Calculated properties

Compound; Space group; System; Functional; Remark; Result
yttrium oxyfluoride (YOF); Pnma; nitrogen incorporated on the oxygen sublattice; r²SCAN with HSE06 band edges; -; emission width at 300 K (electron capture at charge 0) 0.71 eV
Al2Ga2Sb2O9; Pbam; temperature: 600 K; DFT-r2SCAN; -; "lattice thermal conductivity 2.4 W/(m K); isotopically pure lattice thermal conductivity 2.4 W/(m K); lattice thermal conductivity in 100 nm grains 2.0 W/(m K); lattice thermal diffusivity 0.78 mm²/s; isochoric heat capacity 3.11 MJ/(m³ K)"
wurtzite aluminum arsenide; P63mc; aluminum on the arsenic site; r²SCAN with HSE06 band edges; -; "transition level above valence band (-1/-2) 1.62 eV; transition level below conduction band (-1/-2) 0.77 eV"
FeCrSi; Cmmm; -; DFT-r2SCAN; -; "mean Bader charge (Cr) 0.39 e; mean Bader charge (Fe) -0.41 e; mean Bader charge (Si) 0.02 e"
SnZnAg2; Cmmm; -; DFT-PBEsol; -; bulk modulus 87 GPa
YScO4; Cm; -; DFT-r2SCAN; -; "powder d 1.87 pm/V; largest d with pump and harmonic polarised alike 3.09 pm/V; Miller ratio 0.058 pm/V"
ZrSiO4; I41/amd; interstitial H next to interstitial H; DFT-r2SCAN; -; "metastable transition level above valence band (+2/+1) 4.56 eV; metastable transition level above valence band (+1/0) 1.31 eV; metastable transition level above valence band (0/-1) 5.24 eV; metastable transition level above valence band (-1/-2) 4.30 eV"
MoSc3N4; P2/c; -; DFT-r2SCAN; -; density 5.46 g/cm³
Se2S; C2; -; r²SCAN+rVV10; -; "field gradient Vzz (Se) -59.0 ×10²¹ V/m²; field gradient's asymmetry (Se) 0.36; field gradient Vzz (S) -22.8 ×10²¹ V/m²; field gradient's asymmetry (S) 0.55; quadrupole coupling size (S) 38.2 MHz; highest NQR line (S) 20.0 MHz"
Mg23La6Sb; Fm-3m; La 3d core level, reference: fcc lanthanum, in space group 225; DFT-r2SCAN; -; initial state part of the shift 0.48 eV
InBaSiH; P3m1; -; DFT-r2SCAN; -; "electron density of states mass 1.1 m_e; effective density of conduction states at 300 K 2.8e+19 per cm³; distance to the next conduction band 1.29 eV; hole mass 0.34 m_e; hole density of states mass 0.62 m_e; effective density of valence states at 300 K 1.2e+19 per cm³"
monolayer ZnPS3 stacked on monolayer SnSb2Te4; -; -; r²SCAN+rVV10; -; "binding energy 13.61 meV/Å²; spacing 3.644 Å; interface dipole -0.023 eV"
Ag3CuCl4; I-42m; -; DFT (LDA); -; theoretical smallest direct gap 0.358 eV
SrTiF6·2H2O; P21/c; -; r²SCAN shifted to the HSE06 gap; -; "onset of direct absorption at 1 per μm 6.36 eV; theoretical onset above band gap 0.01 eV; onset of direct absorption at 10 per μm 7.48 eV; direct absorption at 589 nm 0.00 per μm; efficiency of an ideal solar cell 0.5 μm thick by direct absorption 0.0 %"
Th2N2Se; P-3m1; -; DFT-r2SCAN; -; "elastic constant (C11) 208 GPa; elastic constant (C12) 101 GPa; elastic constant (C13) 73.7 GPa; elastic constant (C33) 195 GPa; elastic constant (C44) 73.8 GPa; elastic constant (C14) -6.5 GPa"
ScCuBaTeSe2; Cmcm; -; r²SCAN+rVV10 with independent particles and HSE06's gap, where absorption reaches 1 per μm; by direct transitions alone, 0.97 eV above the indirect gap; photon energy at which absorption reaches 1 per μm 2.03 eV
bismuth tellurochloride (BiTeCl); P63mc; p-type transport; r²SCAN+SOC; The undoped crystal's own electrons and holes change the coefficient by 10 μV/K or more up to 10¹⁸ per cm³ at 600 K and up to 10¹⁹ at 900 K, and the second set's often at heavier doping and lower temperature too. Those values, of which some even have their sign reversed, hang on the gap, and on giving electrons and holes the same relaxation time. r2SCAN usually makes a gap too narrow. HSE06 gives these bands a gap of 0.78 eV; "Seebeck coefficient at 600 K (doping 1e+18 per cm³) 484 μV/K; Seebeck coefficient at 600 K (doping 1e+19 per cm³) 302 μV/K; Seebeck coefficient at 600 K (doping 1e+20 per cm³) 143 μV/K; Seebeck coefficient at 600 K (doping 1e+21 per cm³) 72 μV/K"
Y3GeC; Pnma; -; DFT-r2SCAN; -; "magnetisation 0.099 T; spin polarisation at Fermi level 82 %"
antiperovskite Mg3AsN; Pm-3m; -; r²SCAN+rVV10; -; net magnetic moment 0.00 μB/atom
Ga3V8; C2/m; -; DFT-r2SCAN; -; theoretical band gap 0.00 eV
ZnMg2Sr; P4/nmm; -; DFT-r2SCAN; -; "states at the Fermi level per eV per atom of its element (Sr 4d) 0.80; states at the Fermi level per eV per atom of its element (Zn 3d) 0.005"
lanthanum orthoantimonate (LaSbO4); C2/c; phosphorus incorporated on the oxygen sublattice (4-fold site), site fraction 1/16; HISS; doubtful; theoretical widest gap near the Fermi level 2.011 eV
AlNdSrGeO6(102) surface; P4/n; -; DFT-r2SCAN; -; surface energy 1.43 J/m2
ordered Hf0.5Zr0.5In; P4/mmm; -; DFT-r2SCAN; -; states at the Fermi level 0.56 per eV per atom
InGa7As8; R3m; on the lattice of InGa7P8; DFT (LDA); -; theoretical band gap 0.70 eV
SnZnCu2O4; C2/m; neutral missing tin atom, 32-atom host supercell; DFT-PBEsol; -; "theoretical widest gap near the Fermi level 1.030 eV; theoretical gap between filled and empty levels 0.000 eV"
AgMg4Y; P-62m; -; DFT-r2SCAN; -; "permittivity at 633 nm (ε1) -11; permittivity at 633 nm (ε2) 18"
La2(CN2)3; R-3c; -; r²SCAN+SOC; -; "valence spin splitting 0.00 meV; valence spin splitting coefficient α 0.00 eV Å; conduction spin splitting 0.00 meV; conduction spin splitting coefficient α 0.00 eV Å"
ReCr2BaO6; P6322; -; r²SCAN+U; the magnetic order is undecided; "largest atomic moment 2.42 μB; magnetisation 0.00 T; lead of parallel spins over the best other order -88 meV per magnetic atom"
CaY3; P-6m2; -; DFT-PBEsol; -; "resistivity times mean free path, ρλ (in the basal plane) 22.78 10⁻¹⁶ Ω m²; resistivity times mean free path, ρλ (along c) 23.45 10⁻¹⁶ Ω m²"
ScHf3Ti2; P-62m; -; DFT-r2SCAN; -; "mean Bader basin volume (Sc) 13.1 Å³; mean Bader basin volume (Hf) 25.5 Å³; mean Bader basin volume (Ti) 18.5 Å³"
Ag6ZnGa8; R-3; -; DFT-r2SCAN; -; "electrons per atom (filled shells, Ag 4d) 9.7; band centre from the Fermi level (filled shells, Ag 4d) -5.59 eV; electrons per atom (filled shells, Zn 3d) 10; band centre from the Fermi level (filled shells, Zn 3d) -7.83 eV; electrons per atom (filled shells, Ga 4s) 1.3; band centre from the Fermi level (filled shells, Ga 4s) -6.19 eV"